{"compound": "Na3CeCl7 (sodium cerium chloride)", "space_group": "Cm", "method": "r2SCAN+rVV10 shifted to the HSE06 gap", "long-wavelength index of refraction": 1.84, "ε_∞": 3.37, "optical constant n at 589 nm": 2.01, "long-wavelength refractive-index anisotropy": 0.061, "589 nm birefringence": 0.165, "E_onset (direct absorption, α = 1/μm) [eV]": 2.29}
{"compound": "Sr3CeTh2N6 (strontium cerium thorium nitride)", "space_group": "C2/m", "method": "r2SCAN shifted to the HSE06 gap", "long-wavelength index of refraction": 2.60, "ε_∞": 6.76, "optical constant n at 589 nm": 3.12, "long-wavelength refractive-index anisotropy": 0.188, "589 nm birefringence": 0.496, "E_onset (direct absorption, α = 1/μm) [eV]": 2.05}